We ran DFT (r2SCAN) on LiAlMo2O8 (C2) and found that its conventional cell volume is 552.2 Å³, its number of atoms in the cell is 24 and its volume per atom is 23.01 Å³.
We ran PET-OMat-S (machine-learned potential) on TaSiC₂ (P3m1, trigonal) and found that its conventional cell volume is 148.6 Å³ and its number of formula units Z is 3.